{"formula": "Pnma SrNbO3(101) grown on Pm-3m UO3(100), coincidence cell 3", "xc": "r²SCAN+rVV10", "remark": "this method failed a lab check: work of separation", "interface separation energy [J m⁻²]": 2.26}